First-principles data

With HSE06, we obtain for the S 2p3/2 core level of W3MoS8 (space group P-6m2) a binding energy with respect to the top of the valence band of 161.70 eV.
Calculations on the Nb 3d XPS peak of Nb2P4O15 (space group P21, no. 4) (reference: niobium, in space group 229) with r²SCAN yield a binding energy with respect to the top of the valence band of 204.88 eV, a ΔBE of 2.58 eV, an initial-state contribution to the core-level shift of 0.03 eV and a final-state contribution to the core-level shift of 2.55 eV.
Calculations on the Si 2p XPS peak of cadmium silicon phosphide (space group I-42d, no. 122) (reference: silicon, in space group 227) with r²SCAN yield a binding energy with respect to the top of the valence band of 99.80 eV, a ΔBE of 1.01 eV, an initial-state contribution to the core-level shift of 0.84 eV and a final-state contribution to the core-level shift of 0.17 eV.
Calculations on the Sn 3d5/2 XPS peak of CBTS (space group P3121, no. 152) with HSE06 yield a binding energy with respect to the top of the valence band of 483.13 eV.
With HSE06, we obtain for the O 1s core level of Ruddlesden-Popper Ba2ZrO4 (space group I4/mmm) a binding energy with respect to the top of the valence band of 526.09 eV.
Calculations on the V 2p XPS peak of niobium vanadium oxide NbVO5 (space group Pnma, no. 62) (reference: vanadium, in space group 229) with r²SCAN yield a binding energy with respect to the top of the valence band of 514.43 eV, a ΔBE of 2.33 eV, an initial-state contribution to the core-level shift of 0.52 eV and a final-state contribution to the core-level shift of 1.81 eV.
With HSE06, we obtain for the O 1s XPS peak of α-vanadium pentoxide a binding energy with respect to the top of the valence band of 526.58 eV.
With r²SCAN, we obtain for the P 2p XPS peak of Al3CuP2Se2 (space group P-4m2, no. 115) (reference: CoP, in space group 62) a binding energy with respect to the top of the valence band of 128.37 eV, a ΔBE of -1.13 eV, an initial-state contribution to the core-level shift of -1.94 eV and a final-state contribution to the core-level shift of 0.81 eV.
With HSE06, we obtain for the Y 3d5/2 XPS peak of yttrium carbodiimide (space group C2/m, no. 12) a binding energy with respect to the top of the valence band of 155.08 eV.
With HSE06, we obtain for the N 1s XPS peak of RbMnC3N3 (space group P21/c, no. 14) a binding energy with respect to the top of the valence band of 396.50 eV.
Calculations on the Mo 3d5/2 XPS peak of orthorhombic MoBi2O6 with HSE06 yield a binding energy with respect to the top of the valence band of 229.08 eV.
Calculations on the O 1s XPS peak of AlAgSi2O6 (space group C2/c, no. 15) with HSE06 yield a binding energy with respect to the top of the valence band of 528.72 eV.
With r²SCAN, we obtain for the Rh 3d XPS peak of half-Heusler BiRhHf (reference: rhodium, in space group 225) a binding energy with respect to the top of the valence band of 307.34 eV, a ΔBE of 0.14 eV, an initial-state contribution to the core-level shift of -0.58 eV and a final-state contribution to the core-level shift of 0.72 eV.
With HSE06, we obtain for the Ta 4f7/2 XPS peak of tantalum vanadium oxide TaVO5 (space group Pnma, no. 62) a binding energy with respect to the top of the valence band of 22.82 eV.
With HSE06, we obtain for the Sb 3d5/2 XPS peak of ordered GaSb0.25As0.75 (space group P-43m, no. 215) a binding energy with respect to the top of the valence band of 524.69 eV.
Calculations on the O 1s core level of LaTa7O19 (space group P-6c2) (reference: IrO2, in space group 136) with r²SCAN yield a binding energy with respect to the top of the valence band of 527.91 eV, a ΔBE of -2.09 eV, an initial-state contribution to the core-level shift of -3.49 eV and a final-state contribution to the core-level shift of 1.39 eV.